Computed values

Compound & Symmetry & Theory & Elastic constant C44 [GPa] & Poisson's ratio (Hill average) & Longitudinal speed of sound in a polycrystal [km/s] & Transverse speed of sound in a polycrystal [km/s] & Elastic Debye temperature [K] \\
\hline
TiCr$_{5}$In$_{2}$ & P-4m2, no. 115 & PET-OMat-S (machine-learned potential) & 40.10 & 0.304 & 4.711 & 2.501 & 339.8 \\